Computed values

Compound & Space group & Theory & Result \\
\hline
HgCdAt4 & P-4m2 & r2SCAN+rVV10 & Cd-site Vzz -1.62 ×10²¹ V/m²; Cd quadrupolar asymmetry parameter ηQ 0.00 \\
rubidium manganese selenide Rb3Mn2Se4 & C2/c & r2SCAN+rVV10 & Mn-site Vzz 4.26 ×10²¹ V/m²; Mn quadrupolar asymmetry parameter ηQ 0.27; Mn quadrupolar coupling constant CQ (absolute value) 34.0 MHz; highest Mn NQR frequency 10.1 MHz \\
LiCeCd6 & P4/mmm & r²SCAN & Li-site Vzz 0.07 ×10²¹ V/m²; Li quadrupolar asymmetry parameter ηQ 0.00; Li quadrupolar coupling constant CQ (absolute value) 0.069 MHz; highest Li NQR frequency 0.034 MHz \\
Co2NiPd intermetallic & P4/nmm & r²SCAN & Ni-site Vzz -2.18 ×10²¹ V/m²; Ni quadrupolar asymmetry parameter ηQ 0.00; Ni quadrupolar coupling constant CQ (absolute value) 8.55 MHz; highest Ni NQR frequency 4.28 MHz; Pd-site Vzz 2.27 ×10²¹ V/m²; Pd quadrupolar asymmetry parameter ηQ 0.00 \\
titanium palladium aluminum antimonide Ti2Pd2AlSb & I-42d & r²SCAN & Ti-site Vzz -2.11 ×10²¹ V/m²; Ti quadrupolar asymmetry parameter ηQ 0.94; Ti quadrupolar coupling constant CQ (absolute value) 12.6 MHz; highest Ti NQR frequency 2.44 MHz; Al-site Vzz -0.24 ×10²¹ V/m²; Al quadrupolar asymmetry parameter ηQ 0.00 \\
Ba2Pd4GeAs3 & P-4m2 & r²SCAN & Ba-site Vzz -1.55 ×10²¹ V/m²; Ba quadrupolar asymmetry parameter ηQ 0.13; Ba quadrupolar coupling constant CQ (absolute value) 8.83 MHz; highest Ba NQR frequency 4.43 MHz; Ge-site Vzz -12.8 ×10²¹ V/m²; Ge quadrupolar asymmetry parameter ηQ 0.00 \\
La2NiIrB2N2 & P-4m2 & r²SCAN & La-site Vzz -1.89 ×10²¹ V/m²; La quadrupolar asymmetry parameter ηQ 0.93; La quadrupolar coupling constant CQ (absolute value) 9.41 MHz; highest La NQR frequency 1.83 MHz; Ni-site Vzz 3.20 ×10²¹ V/m²; Ni quadrupolar asymmetry parameter ηQ 0.00 \\
La3Pd2Al4 intermetallic & C2/m & r²SCAN & Pd-site Vzz 2.67 ×10²¹ V/m²; Pd quadrupolar asymmetry parameter ηQ 0.25; Pd quadrupolar coupling constant CQ (absolute value) 42.6 MHz; highest Pd NQR frequency 12.6 MHz \\
zirconium niobium nitride ZrNbN2 & Pbcm & r²SCAN & Zr-site Vzz 1.21 ×10²¹ V/m²; Zr quadrupolar asymmetry parameter ηQ 0.10; Zr quadrupolar coupling constant CQ (absolute value) 5.14 MHz; highest Zr NQR frequency 1.54 MHz; Nb-site Vzz 1.67 ×10²¹ V/m²; Nb quadrupolar asymmetry parameter ηQ 0.49 \\
copper(II) perrhenate & P-1 & r2SCAN+U+rVV10 & Cu-site Vzz -22.8 ×10²¹ V/m²; Cu quadrupolar asymmetry parameter ηQ 0.03; Cu quadrupolar coupling constant CQ (absolute value) 121 MHz; highest Cu NQR frequency 60.6 MHz; Re-site Vzz -3.57 ×10²¹ V/m²; Re quadrupolar asymmetry parameter ηQ 0.79 \\
cesium gadolinium mercury telluride CsGdHgTe3 & Cmcm & r2SCAN+rVV10 & Cs-site Vzz 3.01 ×10²¹ V/m²; Cs quadrupolar asymmetry parameter ηQ 0.17; Cs quadrupolar coupling constant CQ (absolute value) 0.250 MHz; highest Cs NQR frequency 0.053 MHz; Gd-site Vzz 7.01 ×10²¹ V/m²; Gd quadrupolar asymmetry parameter ηQ 0.28 \\
K3Si(NO3)F6 & P63/mmc & r²SCAN & Si-site Vzz 0.016 ×10²¹ V/m²; Si quadrupolar asymmetry parameter ηQ 0.00; N-site Vzz -0.36 ×10²¹ V/m²; N quadrupolar asymmetry parameter ηQ 0.00; N quadrupolar coupling constant CQ (absolute value) 0.180 MHz; highest N NQR frequency 0.135 MHz \\